{"compound": "orthorhombic CaIn₂GaSn", "space_group": "Cmcm", "method": "r2SCAN meta-GGA", "unsigned quadrupole coupling constant (QCC) of In [MHz]": 118, "maximum indium nuclear quadrupole resonance (NQR) frequency [MHz]": 19.6, "EFG tensor eigenvalue V_zz for Ga [×10²¹ V/m²]": -4.24, "EFG asymmetry parameter η at the Ga site": 0.21, "unsigned quadrupole coupling constant (QCC) of Ga [MHz]": 17.5, "maximum gallium nuclear quadrupole resonance (NQR) frequency [MHz]": 8.82}